DFT results

Calculations on carbon dioxide phase I (at a pressure of 2 GPa) with LDA yield a lowest optical phonon frequency at Γ (imaginary shown as negative) of 102.0 cm⁻¹. Calculations on ZnLaAs (space group P3m1) with GGA-PBEsol yield a lowest optical phonon frequency at Γ (imaginary shown as negative) of 67.08 cm⁻¹. With r²SCAN, we obtain for Al4SiC4 (space group P63mc) (+0.75% uniaxial strain along [11-20]) a lowest optical phonon frequency at Γ (imaginary shown as negative) of 84.74 cm⁻¹, a mean high-frequency relative permittivity of 7.148 and a long-wavelength index of refraction (isotropic average) of 2.674. With GGA-PBEsol, we obtain for AuBaGe (space group P-6m2) a lowest optical phonon frequency at Γ (imaginary shown as negative) of 69.43 cm⁻¹. With r²SCAN, we obtain for CdNi2Pt3 (space group P4/mmm) (remark: doubtful: the result may have an error that comes from the set-up or the analysis) a lowest optical phonon frequency at Γ (imaginary shown as negative) of -60.51 cm⁻¹. With GGA-PBEsol, we obtain for lithium potassium tungstate (KLiWO4) (space group I-4) a lowest optical phonon frequency at Γ (imaginary shown as negative) of 75.14 cm⁻¹, a mean high-frequency relative permittivity of 2.390, a long-wavelength index of refraction (isotropic average) of 1.546 and a double refraction (ne − no) of 0.013. With MACE-MPA-0 (machine-learned potential), we obtain for SrFe2SiP (space group I4mm) (on the lattice of CaFe2SiP) a lowest optical phonon frequency at Γ (imaginary shown as negative) of 164.7 cm⁻¹. Calculations on MoMn4 (space group I4/m) with GGA-PBEsol yield a lowest optical phonon frequency at Γ (imaginary shown as negative) of 175.0 cm⁻¹.